Within r2SCAN+rVV10, ordered HfSe0.5S1.5 [P-3m1, #164] (temp. 300 K) is found to have a median speed of heat-carrying phonons along the highest-κ direction of 2.4 km s⁻¹ and a median phonon lifetime (heat-carrying modes, κ_max direction) of 33 ps.
As-site Se (SeAs) in orpiment (arsenic trisulfide) (4e (0.1, 0.31, 0.23)) was studied in r2SCAN+rVV10 with HSE06 band edges, where its zero-phonon transition energy for hole capture by the q = -1 defect equals 1.46 eV, its reorganisation energy λ for hole capture by a centre of charge -1 equals 0.78 eV, its average vibrational quantum for hole capture by a center of charge -1 equals 9 meV, its S (Huang–Rhys, lower bound) for h⁺ capture at q = -1 equals 83.5, its classical barrier for nonradiative hole capture in charge state -1 equals 0.15 eV and its PL band maximum ħω_max for radiative capture of a VBM hole in charge state -1 equals 0.68 eV.